With r²SCAN, we obtain for CrCo₂ (Cmcm) a ΔEf of 0.24 eV atom⁻¹.
With HSE06, we obtain for Nb6VAl (Pm-3) (remark: doubtful: it includes the strain energy of another functional's geometry) a ΔEf of -0.13 eV atom⁻¹.
With r2SCAN+rVV10, we obtain for Na6Sn2Se7 (C2/c) a ΔEf of -1.01 eV atom⁻¹.
With LDA, we obtain for KLiCdO₂ (P3m1) (remark: doubtful: it includes the strain energy of another functional's geometry) a ΔEf of -1.52 eV atom⁻¹.
With r2SCAN+rVV10, we obtain for Hg₂ReF₆ (Cmmm) a ΔEf of -1.90 eV atom⁻¹.
With r²SCAN, we obtain for BaRh₅As₂ (Immm) a ΔEf of -0.52 eV atom⁻¹.
With r2SCAN+rVV10+SOC, we obtain for AgBa2Br5 (C2/c) (remark: doubtful: it includes the strain energy of another functional's geometry) a ΔEf of -2.21 eV atom⁻¹.
Calculations on ordered Cs₀.₇₅Na₀.₂₅Pb (Cmcm) with HSEsol yield a ΔEf of -0.31 eV atom⁻¹.
With r²SCAN, we obtain for Y₂Pt₃InGa₄ (P4̄m2) a ΔEf of -0.91 eV atom⁻¹.
Calculations on LaIn4AgS8 (R3m) with GGA-PBEsol yield a ΔEf of -0.78 eV atom⁻¹.
With r²SCAN, we obtain for MgTi2CrIr2Al2 (P-4m2) a ΔEf of -0.70 eV atom⁻¹.
With r²SCAN, we obtain for Ti6IrAu (Pm-3) a ΔEf of -0.50 eV atom⁻¹.